r²SCAN run on zircon-type lutetium orthovanadate, O 1s core level, reference: IrO2, in space group 136 finished: electron binding energy with the valence band edge E_v taken as zero = 527.84 eV, shift in binding energy = -2.16 eV, initial-state contribution to the binding energy shift = -3.52 eV, relaxation contribution to the binding energy shift = 1.36 eV
HSE run on pyrochlore yttrium dititanate, Y 3d5/2 core level finished: electron binding energy with the valence band edge E_v taken as zero = 153.69 eV
r²SCAN run on zirconium disulfide (ZrS2) (space group P63mc, #186), S 2p core level, reference: 2H-TaS2, in space group 194 finished: electron binding energy with the valence band edge E_v taken as zero = 160.40 eV, shift in binding energy = -0.41 eV, initial-state contribution to the binding energy shift = -0.89 eV, relaxation contribution to the binding energy shift = 0.48 eV
HSE run on Ba2SrWO6 (space group R-3, #148), Ba 3d5/2 core level finished: electron binding energy with the valence band edge E_v taken as zero = 773.41 eV
r²SCAN run on lutetium carbodiimide (Lu2(CN2)3) (space group R-3c, #167), C 1s core level, reference: graphite, in space group 194 finished: electron binding energy with the valence band edge E_v taken as zero = 285.20 eV, shift in binding energy = 0.80 eV, initial-state contribution to the binding energy shift = -0.47 eV, relaxation contribution to the binding energy shift = 1.27 eV
HSE run on lanthanum oxyorthosilicate (La2SiO5) (space group C2/c, #15), La 3d5/2 core level finished: electron binding energy with the valence band edge E_v taken as zero = 827.04 eV
HSE run on M-gadolinium niobate, O 1s core level finished: electron binding energy with the valence band edge E_v taken as zero = 526.36 eV
r²SCAN run on α'-Sr2SiO4 (space group Pnma), O 1s core level, reference: IrO2, in space group 136 finished: electron binding energy with the valence band edge E_v taken as zero = 528.38 eV, shift in binding energy = -1.62 eV, initial-state contribution to the binding energy shift = -3.99 eV, relaxation contribution to the binding energy shift = 2.37 eV
r²SCAN run on beta-As2Te3 (space group R-3m), Te 3d core level, reference: NiTe2, in space group 164 finished: electron binding energy with the valence band edge E_v taken as zero = 572.40 eV, shift in binding energy = -0.22 eV, initial-state contribution to the binding energy shift = -0.36 eV, relaxation contribution to the binding energy shift = 0.15 eV
r²SCAN run on LiNbO3-type magnesium titanate (space group R3c, #161), Ti 2p core level, reference: titanium, in space group 194 finished: electron binding energy with the valence band edge E_v taken as zero = 454.92 eV, shift in binding energy = 1.12 eV, initial-state contribution to the binding energy shift = -0.88 eV, relaxation contribution to the binding energy shift = 2.00 eV
HSE run on ordered ZnSe0.875S0.125 (space group F-43m, #216), Se 3d5/2 core level finished: electron binding energy with the valence band edge E_v taken as zero = 52.53 eV
HSE run on strontium fluorapatite (Sr5(PO4)3F) (space group P63/m, #176), O 1s core level finished: electron binding energy with the valence band edge E_v taken as zero = 527.39 eV
r²SCAN run on Na4PuO4(OH)3·2H2O (space group P-1), O 1s core level, reference: IrO2, in space group 136 finished: electron binding energy with the valence band edge E_v taken as zero = 529.15 eV, shift in binding energy = -0.85 eV, initial-state contribution to the binding energy shift = -3.30 eV, relaxation contribution to the binding energy shift = 2.45 eV